Computed values

Calculations on Pb2In2O5 in P4/mmm with AM05 yield a unit-cell volume (9 atoms) of 142.4 Å³ and a volume per atom of 15.82 Å³.
Calculations on BaGa3Al in I4mm, No. 107 with MS2 yield a conventional cell volume (Z = 2) of 224.8 Å³.
With Stillinger-Weber (force field), we obtain for Cd3SSeTe in Imm2, No. 44 a cell volume V (Z = 2) of 343.6 Å³ and a volume per atom of 28.64 Å³.
Calculations on Ir2PdZn4 in I4/mmm, No. 139 with DFT-PBEsol yield a volume of the unit cell of 207.6 Å³ and a number of atoms in the cell of 14.
Calculations on Mn5Co6Al in P-3m1, No. 164 with DFT-r2SCAN yield a unit-cell volume (Z = 1) of 136.9 Å³.
Calculations on BaRhSi in P2_13, No. 198 with optB86b-vdW yield a cell volume of 289.0 Å³ and a number of atoms in the cell of 12.
With PET-OMat-S (machine-learned potential), we obtain for Tl5AgSe3 in P-62m, No. 189 a unit cell volume (9 atoms) of 294.0 Å³.
Calculations on Ta3Ge2Si4 in C2, No. 5 with DFT-r2SCAN yield a cell volume V of 269.7 Å³, a number of formula units Z of 2 and a volume per atom of 14.98 Å³.
Calculations on ordered Cd0.2Mg0.8S0.4Se0.6 in R3m, No. 160 with DFT-r2SCAN yield a unit cell volume (hexagonal axes) of 760.0 Å³, a number of atoms in the cell of 30 and a volume per atom of 25.33 Å³.
With DFT-PBE, we obtain for Ti2PdZn in P4/mmm a volume of the conventional unit cell of 63.02 Å³ and a number of formula units Z of 1.
With r²SCAN+rVV10, we obtain for SnRuS in P21/c a unit cell volume of 216.1 Å³ and a number of atoms in the cell of 12.
Calculations on ordered Ge0.75Si0.25 in P6_3mc, No. 186 with DFT-PBEsol yield a cell volume of 177.2 Å³, a number of atoms in the cell of 8 and a volume per atom of 22.15 Å³.
With DFT-r2SCAN, we obtain for Y6Pt3AlGa2 in C2, No. 5 a unit-cell volume of 552.6 Å³ and a number of atoms in the cell of 24.
With DFT-r2SCAN, we obtain for YGaN2 in R-3m, No. 166 a volume of the unit cell (hexagonal axes) of 143.5 Å³ and a number of formula units Z of 3.
With rev-vdW-DF2, we obtain for HfSTe in P63mc a unit cell volume of 157.4 Å³ and a number of atoms in the cell of 6.
Calculations on BaSr2MnCl8 in P2/m, No. 10 with r²SCAN+U+rVV10 yield a volume of the unit cell of 360.6 Å³ and a number of atoms in the cell of 12.